DFT results

Q: What does DFT (PBE) give for Y2Co7 (space group R-3m)?
A: The conventional cell volume (hexagonal axes) is 772.2 Å³ and the number of atoms in the cell is 54.

Q: What does r²SCAN+rVV10 give for monoclinic Al₃K₂Rb₂F₁₃ (space group P2/m)?
A: The unit cell volume (20 atoms) is 280.2 Å³.